Nb2PtAu [Cmmm] by DFT (r2SCAN) → electronic density of states N(E$_F$) with SO coupling 0.54 per eV per atom
SnIrRhZr [I-4m2] by DFT (r2SCAN) → electronic density of states N(E$_F$) with SO coupling 0.18 per eV per atom
IrCa$_3$Ge$_3$ [Cmcm] by DFT (r2SCAN) → electronic density of states N(E$_F$) with SO coupling 0.42 per eV per atom
Sn$_2$Pt$_4$Ba [I4/mcm] by DFT (r2SCAN) → electronic density of states N(E$_F$) with SO coupling 0.47 per eV per atom
Ti$_2$HfN [Cmmm] by DFT (r2SCAN) → electronic density of states N(E$_F$) with SO coupling 0.39 per eV per atom, cohesive energy including spin-orbit coupling 6.14 eV per atom
Zn$_4$IrNi$_3$ [Pmmm] by DFT (r2SCAN) → electronic density of states N(E$_F$) with SO coupling 0.28 per eV per atom, cohesive energy including spin-orbit coupling 3.49 eV per atom
CaMgAu4Zn2 [R-3m] by DFT (r2SCAN) → electronic density of states N(E$_F$) with SO coupling 0.32 per eV per atom
Zn$_6$IrCo [Pmm2] by DFT (r2SCAN) → electronic density of states N(E$_F$) with SO coupling 0.37 per eV per atom, cohesive energy including spin-orbit coupling 2.60 eV per atom